DFT results

r²SCAN run on Fe3Pd12Pt (space group P4/mmm) finished: magnitude of the spin contribution to the iron magnetic moment in the presence of SOC = 3.56 μB, magnitude of the spin contribution to the platinum magnetic moment in the presence of SOC = 0.17 μB, total spin moment (SOC included) = 14.22 μB per formula unit
r²SCAN+U run on KPuO3Cl (space group Cmcm) finished: magnitude of the spin contribution to the plutonium magnetic moment in the presence of SOC = 1.53 μB, total spin moment (SOC included) = 1.84 μB per formula unit
r²SCAN run on Ca3PuN4 (space group C2/m) finished: magnitude of the spin contribution to the nitrogen magnetic moment in the presence of SOC = 0.09 μB, total spin moment (SOC included) = 0.91 μB per formula unit